Calculated properties

DD-RSH-CAM gives an Al_Sn center in 4H-tin(IV) sulfide [#186] (remark: further charges may be stable) a trap level Et − Ev (+/−) of 0.89 eV and a trap depth Ec − Et (+/−) of 1.64 eV.
DD-RSH-CAM predicts that a V_F center in monoclinic Al6F21NaRb2 [#5] (4c site (0.14, 0.72, 0.12)) (remark: By its imaginary polar vibration the perfect crystal would distort at 0 K, and these numbers are for the undistorted form) has a trap level Et − Ev (+/0) of 10.99 eV, a trap depth Ec − Et (+/0) of 3.58 eV, a trap level Et − Ev (0/−) of 11.93 eV and a trap depth Ec − Et (0/−) of 2.65 eV.
HSE06 gives a V_Au center in orthorhombic AgAuBa4O6 [#63] a trap level Et − Ev (−/2−) of 1.36 eV, a trap depth Ec − Et (−/2−) of 1.70 eV, a trap level Et − Ev (2−/3−) of 1.57 eV and a trap depth Ec − Et (2−/3−) of 1.49 eV.
r2SCAN with HSE06 band edges gives a H_i center in larnite (C2S) a trap level Et − Ev (+/−) of 4.05 eV and a trap depth Ec − Et (+/−) of 2.59 eV.
DD-RSH-CAM gives an Al_Hf center in orthorhombic F5HfRb [#64] a trap level Et − Ev (0/−) of 4.26 eV and a trap depth Ec − Et (0/−) of 8.94 eV.
r2SCAN+rVV10 with HSE06 band edges predicts that a Li_Ca center in tetragonal BiCa2NSr [#123] has a trap level Et − Ev (0/−) of 0.00 eV and a trap depth Ec − Et (0/−) of 0.83 eV.
HSE06 gives C on O's site next to Cl on O's site in β-Ga2O3 [C2/m] (remark: C_O–Cl_O(+5) may not be converged; the host may rearrange around C_O–Cl_O(+5)) a trap level Et − Ev (5+/+) of 1.99 eV and a trap depth Ec − Et (5+/+) of 2.19 eV.
HSE06 gives a Cr_Nb center in triclinic Bi7Nb3O18 [#1] (Wyck. 1a, frac. coords. 0.83 0.64 0.79) a trap level Et − Ev (+/0) of 0.48 eV, a trap depth Ec − Et (+/0) of 2.77 eV, a trap level Et − Ev (0/−) of 0.99 eV, a trap depth Ec − Et (0/−) of 2.27 eV, a trap level Et − Ev (−/2−) of 1.30 eV and a trap depth Ec − Et (−/2−) of 1.95 eV.
r2SCAN+rVV10 with HSE06 band edges gives Ga vacancy in Cu2Ga2Te3S [C2] (remark: further charges may be stable) a trap level Et − Ev (0/−) of 0.04 eV, a trap depth Ec − Et (0/−) of 1.44 eV, a trap level Et − Ev (−/2−) of 0.36 eV, a trap depth Ec − Et (−/2−) of 1.12 eV, a trap level Et − Ev (2−/3−) of 0.67 eV and a trap depth Ec − Et (2−/3−) of 0.81 eV.
HSE06 gives an As_O center in melt-quenched amorphous Al2O3 (site-averaged) (remark: this method failed its lab check; a learned potential made the glass) a trap level Et − Ev (+/0) of 3.08 eV, a trap depth Ec − Et (+/0) of 2.38 eV, a trap level Et − Ev (0/−) of 3.27 eV, a trap depth Ec − Et (0/−) of 2.20 eV, a trap level Et − Ev (+/−) of 3.17 eV and a trap depth Ec − Et (+/−) of 2.29 eV.
r2SCAN with HSE06 band edges gives a Mo_V center in palmierite-type barium orthovanadate a trap level Et − Ev (+/0) of 4.44 eV and a trap depth Ec − Et (+/0) of 0.94 eV.
HSE06 gives an Al_i center in tetragonal Al2CaTe4 [#125] (remark: further charges may be stable) a trap level Et − Ev (2+/+) of 0.15 eV, a trap depth Ec − Et (2+/+) of 1.82 eV, a trap level Et − Ev (+/0) of 1.95 eV and a trap depth Ec − Et (+/0) of 0.03 eV.
r2SCAN with HSE06 band edges gives an Al_Zr center in orthorhombic Ca2O4Zr [#55] a trap level Et − Ev (0/−) of 1.30 eV and a trap depth Ec − Et (0/−) of 4.16 eV.
PBE0 predicts that Mg_Si-C_O in alpha-quartz silicon dioxide [#154] has a trap level Et − Ev (0/−) of 5.55 eV and a trap level Et − Ev (−/2−) of 5.99 eV.
r2SCAN gives F on O's site next to Si on Hf's site in HfO2 [Pca21] (remark: some electrons of F_O–Si_Hf(-3) may be the host's own; some electrons of F_O–Si_Hf(-5) may be the host's own; F_O–Si_Hf(-5) may not be converged; the host may rearrange around F_O–Si_Hf(-5)) a trap level Et − Ev (3−/5−) of 4.83 eV.
HSE06 predicts that a H_i center in rhombohedral C2CaO6Zn [#148] has a trap level Et − Ev (+/−) of 3.29 eV and a trap depth Ec − Et (+/−) of 2.89 eV.
DD-RSH-CAM gives a Mg_Ga center in orthorhombic Ga2GeO5 [#63] (remark: further charges may be stable) a trap level Et − Ev (0/−) of 2.13 eV and a trap depth Ec − Et (0/−) of 3.98 eV.
r2SCAN with HSE06 band edges gives a Mg_Sc center in orthorhombic CuS3ScSr [#63] a trap level Et − Ev (0/−) of 0.03 eV and a trap depth Ec − Et (0/−) of 1.86 eV.
r2SCAN with HSE06 band edges gives an O_i center in tetragonal Ba4Hf3O10 [#139] a trap level Et − Ev (0/2−) of 2.44 eV and a trap depth Ec − Et (0/2−) of 2.75 eV.
PBE0 gives interstitial O next to interstitial O in HfZrO4 [Pc] (an ordered alloy) (remark: the host may rearrange around O_i–O_i(+4); O_i–O_i(+4) may not be converged) a trap level Et − Ev (4+/2+) of 1.21 eV.
HSE06 gives As_Te-Ag_Cd in zinc-blende cadmium(II) telluride (remark: the host may rearrange around Ag_Cd–As_Te(0)) a trap level Et − Ev (2+/0) of 0.24 eV, a trap depth Ec − Et (2+/0) of 1.28 eV, a trap level Et − Ev (0/−) of 0.53 eV and a trap depth Ec − Et (0/−) of 0.99 eV.
r2SCAN with HSE06 band edges predicts that a Si_P center in monoclinic Ag3P11 [#8] (Wyckoff position 4b at (0.33, 0.28, 0.27)) has a trap level Et − Ev (0/−) of 0.04 eV and a trap depth Ec − Et (0/−) of 1.40 eV.
HSE06 predicts that a N_Se center in cubic ordered ZnTe0.75Se0.25 [#215] has a trap level Et − Ev (0/−) of 0.08 eV and a trap depth Ec − Et (0/−) of 2.00 eV.
HSE06 predicts that a substitutional magnesium impurity at the samarium site in tetragonal KNaO5SmTa [P4/nmm, no. 129] (remark: 4f levels left out) has a trap level Et − Ev (+/−) of 1.20 eV and a trap depth Ec − Et (+/−) of 3.87 eV.